Computed values

Compound; Symmetry; Functional; Result
Ca5Sb3O; I4/mcm, tetragonal; r²SCAN+rVV10; "O-site Vzz -0.42 ×10²¹ V/m²; EFG asymmetry (O) 0.00; unsigned quadrupole coupling constant (QCC) of O 0.260 MHz; highest ν_NQR(O) 0.078 MHz"
C22H22Ag2N8O6S2; P-1, triclinic; r²SCAN+rVV10; "Ag-site Vzz -25.1 ×10²¹ V/m²; EFG asymmetry (Ag) 0.25; S-site Vzz 0.59 ×10²¹ V/m²; EFG asymmetry (S) 0.17; unsigned quadrupole coupling constant (QCC) of S 0.998 MHz; highest ν_NQR(S) 0.502 MHz"
Cs2Ga3(As3O10)(AsO4)2; C2/c, monoclinic; DFT (r2SCAN); "Cs-site Vzz -11.3 ×10²¹ V/m²; EFG asymmetry (Cs) 0.35; unsigned quadrupole coupling constant (QCC) of Cs 0.940 MHz; highest ν_NQR(Cs) 0.199 MHz"
ScMg3Pd2; Pmc21, orthorhombic; DFT (r2SCAN); "Sc-site Vzz 1.36 ×10²¹ V/m²; EFG asymmetry (Sc) 0.94; unsigned quadrupole coupling constant (QCC) of Sc 7.26 MHz; highest ν_NQR(Sc) 1.41 MHz"
LiFeSi2O6; C2/c, monoclinic; r²SCAN+U; "Si-site Vzz -2.19 ×10²¹ V/m²; EFG asymmetry (Si) 0.35"
CsLaZn2Br8; R-3; r²SCAN+rVV10; "Cs-site Vzz 2.42 ×10²¹ V/m²; EFG asymmetry (Cs) 0.00; unsigned quadrupole coupling constant (QCC) of Cs 0.201 MHz; highest ν_NQR(Cs) 0.043 MHz; La-site Vzz -1.46 ×10²¹ V/m²; EFG asymmetry (La) 0.00"
Pd4CuAg4; I4/mmm, tetragonal; DFT (r2SCAN); "Pd-site Vzz 1.49 ×10²¹ V/m²; EFG asymmetry (Pd) 0.48; unsigned quadrupole coupling constant (QCC) of Pd 23.8 MHz; highest ν_NQR(Pd) 6.85 MHz; Cu-site Vzz 1.43 ×10²¹ V/m²; EFG asymmetry (Cu) 0.00"
MgGa2TeO6; C2/c, monoclinic; DFT (r2SCAN); "Mg-site Vzz 1.43 ×10²¹ V/m²; EFG asymmetry (Mg) 0.60; unsigned quadrupole coupling constant (QCC) of Mg 6.86 MHz; highest ν_NQR(Mg) 1.94 MHz; Ga-site Vzz 4.70 ×10²¹ V/m²; EFG asymmetry (Ga) 0.65"
CsTlSiTeSe2; C2/m, monoclinic; r²SCAN+rVV10; "Si-site Vzz 2.21 ×10²¹ V/m²; EFG asymmetry (Si) 0.91; Te-site Vzz -44.3 ×10²¹ V/m²; EFG asymmetry (Te) 0.72"
Tl4PbTe3; I4/mcm, tetragonal; r²SCAN+rVV10; "Tl-site Vzz -13.0 ×10²¹ V/m²; EFG asymmetry (Tl) 0.35; Pb-site Vzz -5.51 ×10²¹ V/m²; EFG asymmetry (Pb) 0.00"
SrAg3Ti4O12; Im-3, cubic; DFT (r2SCAN); "Ag-site Vzz -3.40 ×10²¹ V/m²; EFG asymmetry (Ag) 0.30; Sr-site Vzz 0.00 ×10²¹ V/m²; Ti-site Vzz -1.05 ×10²¹ V/m²; EFG asymmetry (Ti) 0.00; unsigned quadrupole coupling constant (QCC) of Ti 6.29 MHz"
Rb3CuBr5; I422, tetragonal; r²SCAN+U+rVV10; "Cu-site Vzz -16.4 ×10²¹ V/m²; EFG asymmetry (Cu) 0.04; unsigned quadrupole coupling constant (QCC) of Cu 87.3 MHz; highest ν_NQR(Cu) 43.7 MHz"
Sr3La3YTe8; R-3m, rhombohedral; r²SCAN+rVV10; "Sr-site Vzz -0.71 ×10²¹ V/m²; EFG asymmetry (Sr) 0.09; unsigned quadrupole coupling constant (QCC) of Sr 5.23 MHz; highest ν_NQR(Sr) 0.871 MHz; La-site Vzz 1.17 ×10²¹ V/m²; EFG asymmetry (La) 0.79"
K8TiP4; Fd-3m, cubic; r²SCAN+rVV10; "Ti-site Vzz 0.00 ×10²¹ V/m²; P-site Vzz 0.52 ×10²¹ V/m²; EFG asymmetry (P) 0.00"
AgHg2PdF8; P2/m; DFT (r2SCAN); "Ag-site Vzz 9.57 ×10²¹ V/m²; EFG asymmetry (Ag) 0.57"
RbCu2Br2Cl; Cmcm, orthorhombic; r²SCAN+rVV10; "Cl-site Vzz 4.30 ×10²¹ V/m²; EFG asymmetry (Cl) 0.13; unsigned quadrupole coupling constant (QCC) of Cl 8.49 MHz; highest ν_NQR(Cl) 4.26 MHz"
YbReN3; C2/c, monoclinic; DFT (r2SCAN); "Re-site Vzz 11.9 ×10²¹ V/m²; EFG asymmetry (Re) 0.52; unsigned quadrupole coupling constant (QCC) of Re 558 MHz; highest ν_NQR(Re) 160 MHz"
Mg2Ga13; R-3m; DFT (r2SCAN); "Mg-site Vzz -1.05 ×10²¹ V/m²; EFG asymmetry (Mg) 0.00; unsigned quadrupole coupling constant (QCC) of Mg 5.07 MHz; highest ν_NQR(Mg) 1.52 MHz"
Zr2Rh5AlB2; P4/mbm, tetragonal; DFT (r2SCAN); "Zr-site Vzz -4.05 ×10²¹ V/m²; EFG asymmetry (Zr) 0.15; unsigned quadrupole coupling constant (QCC) of Zr 17.2 MHz; highest ν_NQR(Zr) 5.14 MHz; Al-site Vzz 0.83 ×10²¹ V/m²; EFG asymmetry (Al) 0.00"
Na2SrCoV2O8; P21/c, monoclinic; r²SCAN+U; "Sr-site Vzz 5.13 ×10²¹ V/m²; EFG asymmetry (Sr) 0.43; unsigned quadrupole coupling constant (QCC) of Sr 37.8 MHz; highest ν_NQR(Sr) 6.20 MHz"
Rh3Bi12Cl2; Fddd, orthorhombic; r²SCAN+rVV10; "Cl-site Vzz -3.23 ×10²¹ V/m²; EFG asymmetry (Cl) 0.57; unsigned quadrupole coupling constant (QCC) of Cl 6.37 MHz; highest ν_NQR(Cl) 3.36 MHz"
MgNi2RhB; P4/mmm, tetragonal; DFT (r2SCAN); "Mg-site Vzz 0.78 ×10²¹ V/m²; EFG asymmetry (Mg) 0.00; unsigned quadrupole coupling constant (QCC) of Mg 3.77 MHz; highest ν_NQR(Mg) 1.13 MHz; Ni-site Vzz 2.59 ×10²¹ V/m²; EFG asymmetry (Ni) 0.49"
C6H5Cl2NaO4S; P21/c, monoclinic; r²SCAN+rVV10; "Na-site Vzz 0.82 ×10²¹ V/m²; EFG asymmetry (Na) 0.68; unsigned quadrupole coupling constant (QCC) of Na 2.05 MHz; highest ν_NQR(Na) 1.10 MHz; S-site Vzz -0.78 ×10²¹ V/m²; EFG asymmetry (S) 0.31"
PbSnS2; Pmc21, orthorhombic; r²SCAN+rVV10; "Pb-site Vzz -11.9 ×10²¹ V/m²; EFG asymmetry (Pb) 0.69; Sn-site Vzz -16.0 ×10²¹ V/m²; EFG asymmetry (Sn) 0.18"
Na2MnScTe4; P2/m, monoclinic; r²SCAN+rVV10; "Mn-site Vzz 0.70 ×10²¹ V/m²; EFG asymmetry (Mn) 0.15; unsigned quadrupole coupling constant (QCC) of Mn 5.56 MHz; highest ν_NQR(Mn) 1.66 MHz; Sc-site Vzz 0.53 ×10²¹ V/m²; EFG asymmetry (Sc) 0.50"
InSiS3; C2/m, monoclinic; r²SCAN+rVV10; "In-site Vzz -14.6 ×10²¹ V/m²; EFG asymmetry (In) 0.10; unsigned quadrupole coupling constant (QCC) of In 272 MHz; highest ν_NQR(In) 45.4 MHz; Si-site Vzz -0.83 ×10²¹ V/m²; EFG asymmetry (Si) 0.17"
Na2Ni(CO3)(SO4); P21/m; r²SCAN+U; "Na-site Vzz 1.07 ×10²¹ V/m²; EFG asymmetry (Na) 0.72; unsigned quadrupole coupling constant (QCC) of Na 2.70 MHz; highest ν_NQR(Na) 1.46 MHz; Ni-site Vzz 4.44 ×10²¹ V/m²; EFG asymmetry (Ni) 0.03"
YSc2Sn; Cmcm, orthorhombic; DFT (r2SCAN); "Y-site Vzz -2.78 ×10²¹ V/m²; EFG asymmetry (Y) 0.04; Sn-site Vzz 0.78 ×10²¹ V/m²; EFG asymmetry (Sn) 0.55"
ZrTi2O; Cmmm, orthorhombic; DFT (r2SCAN); "Zr-site Vzz 6.84 ×10²¹ V/m²; EFG asymmetry (Zr) 0.91; unsigned quadrupole coupling constant (QCC) of Zr 29.1 MHz; highest ν_NQR(Zr) 7.82 MHz; Ti-site Vzz -2.27 ×10²¹ V/m²; EFG asymmetry (Ti) 0.37"
AgMgIrCl6; P-31c; DFT (r2SCAN); "Ag-site Vzz -2.34 ×10²¹ V/m²; EFG asymmetry (Ag) 0.00; Mg-site Vzz 0.34 ×10²¹ V/m²; EFG asymmetry (Mg) 0.00; unsigned quadrupole coupling constant (QCC) of Mg 1.62 MHz; highest ν_NQR(Mg) 0.485 MHz"
Hg2Ge2AsP3; C2, monoclinic; DFT (r2SCAN); "Ge-site Vzz 0.32 ×10²¹ V/m²; EFG asymmetry (Ge) 0.69; unsigned quadrupole coupling constant (QCC) of Ge 1.51 MHz; highest ν_NQR(Ge) 0.242 MHz; As-site Vzz -14.7 ×10²¹ V/m²; EFG asymmetry (As) 0.70"
Ba9Mg4H; I4/m, tetragonal; DFT (r2SCAN); "Mg-site Vzz -0.51 ×10²¹ V/m²; EFG asymmetry (Mg) 0.52; unsigned quadrupole coupling constant (QCC) of Mg 2.44 MHz; highest ν_NQR(Mg) 0.699 MHz; H-site Vzz -0.03 ×10²¹ V/m²"